First-principles data

KCr(C2O4)2·2H2O in C2/m, #12 by r²SCAN+U -> net moment per formula unit 3.0 μB
In2AlAs3 in Cmc21 by r²SCAN+rVV10 -> net moment per formula unit 0.00 μB
Mg2Pt2Sc2O9 in P-3c1, #165 by HSE -> net moment per formula unit 0.00 μB
YbReN3 in C2/c, #15 by r²SCAN -> net moment per formula unit 0.00 μB
MgRh2Ir in Imm2, #44 by r²SCAN -> net moment per formula unit 0.00 μB
Sn2RuTaO6 in Fm-3m by GGA-PBE (remark: another spin order may be lower) -> net moment per formula unit 0.73 μB
KCeMnTe3 in Cmcm, #63 by r²SCAN+rVV10 -> net moment per formula unit 0.00 μB
TaVO3F4 in Cc, #9 by r²SCAN -> net moment per formula unit 0.00 μB
Fe2O(PO4) in C2/c, #15 by r²SCAN+U -> net moment per formula unit 0.00 μB
GdRhIn5 in P4/mmm, #123 by LAK (remark: other calculations of this phase find no net moment) -> net moment per formula unit 7.07 μB
Mn3Fe4 in R-3m, #166 by GGA-PBEsol (remark: another spin order may be lower) -> net moment per formula unit 11.12 μB
Rb2CuRhCl6 in P-3m1 by r²SCAN+rVV10 -> net moment per formula unit 0.00 μB